DFT results

1. Zn2AgBO4 [I-42m, tetragonal]: r²SCAN atomic volume 10 Å³/atom
2. C7H11MnN2O4P [P2_1, monoclinic]: r2SCAN+rVV10 magnetic moment per atom 0.0 μB per atom
3. ZnAl2O4(110)/Bi2Al4O9(100) heterojunction: r2SCAN+rVV10 with HSE06 band edges ΔE_v (ZnAl2O4 relative to Bi2Al4O9) -0.793 eV, ΔE_c (ZnAl2O4 relative to Bi2Al4O9) 1.39 eV
4. Ti2AlN on CdS(10-10): r²SCAN interface energy E_int -1.29 J m⁻²
5. (1 0 0) VTi2WO8 surface [Cmmm, orthorhombic], 9.8 Å film: HSE06 (remark: not the ground state) maximum spin magnetic moment on a single atom 2.064 μ_B
6. InAuPt2Mg2La3 [Amm2, orthorhombic]: r²SCAN electric field gradient V_zz at Mg 0.68 ×10²¹ V/m², EFG asymmetry parameter η at the Mg site 0.15, absolute value of the nuclear quadrupole coupling constant of magnesium 3.28 MHz, highest-frequency Mg NQR line 0.979 MHz, electric field gradient V_zz at In -2.97 ×10²¹ V/m², EFG asymmetry parameter η at the In site 0.81
7. ZrBaTe3 [Pnma, orthorhombic]: r2SCAN+rVV10 shear modulus 21.3 GPa, Young modulus 54.0 GPa, Poisson's ratio ν 0.27, crystallographic density D_x 6.06 g/cm³, bulk modulus −V(∂P/∂V) 37.9 GPa, A^U 0.84
8. altaite (lead monotelluride), temperature: 600, bands: hse06, carriers: holes, doping: 19: AMSET without the carriers' screening of phonons (r2SCAN's bands fitted to HSE06's, with spin-orbit coupling) ratio of POP to total scattering rate for holes in the pristine crystal at T = 600 K 91 %, intrinsic hole–polar-phonon scattering rate at 600 K 91.4 per ps, thermoelectric power from AMSET for 10¹⁹ holes/cm³ at 600 K 283 μV K⁻¹
9. AlNiLa3S7 [P6_3, hexagonal], at 600 K: r²SCAN median mean free path (MFP) of heat-conducting phonons 23 nm, κ-weighted median phonon speed 2.5 km s⁻¹, median relaxation time of heat-carrying phonons 7.1 ps
10. V8Al3 [C2/m]: r²SCAN magnetic moment per atom 0.0 μB per atom
11. CuP2Se [Pbca, orthorhombic]: r2SCAN+rVV10 average electron effective mass 0.64 m₀
12. Cu2LiTlBr4 [I222, orthorhombic]: vdW-DF-C09 lowest zone-centre optic mode frequency (negative when imaginary) 22.82 cm-1
13. Co3Si4 [Pnma, orthorhombic]: r²SCAN average interband dielectric loss factor ε″ over the 800–2500 nm band 11
14. (0 2 1) Pd2Ca2Ge surface [Cmce, orthorhombic]: r2SCAN+rVV10 work function φ 2.6 eV
15. Mo2PuSi2C [P4/mmm, tetragonal]: r²SCAN nearest-neighbour bond length d(Mo–C) 2.10 angstrom, NN Si–Si separation 2.35 angstrom, nearest-neighbour bond length d(Pu–C) 2.66 angstrom
16. potassium tetrachloroplumbate(II) [Pbam, orthorhombic]: HSE06 calculated energy gap 4.2 eV